DFT results

amorphous SiO2, Re on Si's site, mean over sites | hybrid DFT (HSE06) (remark: this method missed its lab check; a learned potential made the glass; HSE06 spreads holes too much in silica) | vertical (Franck–Condon) +2 → +1 transition level above the VBM: 2.38 eV | vertical charge transition level below the CBM, charge +2 to +1: 5.12 eV | vertical (Franck–Condon) +1 → 0 transition level above the VBM: 4.95 eV | vertical charge transition level below the CBM, charge +1 to 0: 2.54 eV | vertical (Franck–Condon) 0 → +1 transition level above the VBM: 2.07 eV | vertical charge transition level below the CBM, charge 0 to +1: 5.43 eV
a-O0.6667Hf0.3333, thallium dopant on a hafnium site (TlHf), mean over sites | hybrid DFT (HSE06) (remark: this method missed its lab check; a learned potential made the glass) | vertical (Franck–Condon) -1 → -2 transition level above the VBM: 5.35 eV | vertical charge transition level below the CBM, charge -1 to -2: 0.27 eV | vertical (Franck–Condon) -2 → -1 transition level above the VBM: 2.34 eV | vertical charge transition level below the CBM, charge -2 to -1: 3.28 eV | vertical (Franck–Condon) -2 → -3 transition level above the VBM: 4.47 eV | vertical charge transition level below the CBM, charge -2 to -3: 1.15 eV
a-O0.6La0.4, iron dopant on a lanthanum site (FeLa), mean over sites | hybrid DFT (HSE06) (remark: this method missed its lab check; a learned potential made the glass; only 1 of 5 sites gave a value) | vertical (Franck–Condon) 0 → +1 transition level above the VBM: -0.02 eV | vertical charge transition level below the CBM, charge 0 to +1: 4.83 eV
a-O0.6Sc0.4, fluorine interstitial (F_i), mean over sites | hybrid DFT (HSE06) (remark: this method missed its lab check; a learned potential made the glass; only 1 of 6 sites gave a value) | vertical (Franck–Condon) -1 → 0 transition level above the VBM: 0.11 eV | vertical charge transition level below the CBM, charge -1 to 0: 5.40 eV